Simulation summary

Task: estimate the rVV10 result for Ga2NiRh3 (P-3m1).
Answer: net magnetic moment per formula unit 1.37 μB

Q: What does r2SCAN give for orthorhombic SiP2 (Pbam)?
A: The net magnetic moment per formula unit is 0.00 μB.